Computed values

## CsCe₂(PO₄)₃ [R3̄c]
r2SCAN results
unit cell volume (hexagonal axes, 108 atoms): 1850 Å³